DFT results

We ran r2SCAN on RhPd2Pt5 [Fmmm, #69] and found that its cell volume (Z = 4) is 482.2 Å³.
We ran r2SCAN on V3Cr [R-3m, #166] and found that its cell volume (hexagonal axes, 12 atoms) is 156.6 Å³.
We ran rev-vdW-DF2 on PbZnO2 [R-3m, #166] and found that its cell volume (hexagonal axes, 24 atoms) is 386.7 Å³.
When MgNiPdSn [F-43m, #216] is calculated with r2SCAN, the cell volume (16 atoms) is 249.3 Å³.
When Ta4Pd5Pt [Cmmm, #65] is calculated with PET-OMat-S (machine-learned potential), the cell volume is 323.7 Å³, the number of atoms in the cell is 20 and the volume per atom is 16.18 Å³.
When W2TaSnS8 [P-6m2] is calculated with rev-vdW-DF2, the cell volume is 232.1 Å³ and the number of formula units Z is 1.
We ran HSE06 on Ag2SiS3 [P2_1/c, #14] and found that its cell volume is 531.4 Å³ and its number of atoms in the cell is 24.
When Ni5Cu3Au [Imm2, #44] is calculated with EAM (force field), the cell volume is 212.3 Å³ and the number of formula units Z is 2.
We ran SevenNet-l3i5 (machine-learned potential) on Rb3NbO4 [I-42m, #121] and found that its cell volume (Z = 2) is 401.0 Å³.
When Na2ClBr [R-3m, #166] is calculated with PBEsol, the cell volume (hexagonal axes) is 286.7 Å³ and the number of formula units Z is 3.
When Na2CaSiO4 [Pc, #7] is calculated with r2SCAN, the cell volume is 226.7 Å³ and the number of formula units Z is 2.
When Y2Pd2Al [P4/mbm, #127] is calculated with SevenNet-0 (machine-learned potential), the cell volume is 215.6 Å³, the number of formula units Z is 2 and the volume per atom is 21.56 Å³.